tetragonal Au1 Hf2 Ni2 in P4/mbm by PBEsol+DMFT -> electronic heat capacity coefficient γ 5.995 mJ/(mol K²)
tetragonal La8 Sb5 Sn1 in I-4 by r2SCAN+rVV10 -> energy above hull 1 meV/atom, cohesive energy 4.93 eV/atom, states at Fermi level 1.09 per eV per atom, unenhanced Sommerfeld coefficient 35.8 mJ/(mol K²), density 6.70 g/cm³, formation energy with spin-orbit coupling -1.274 eV/atom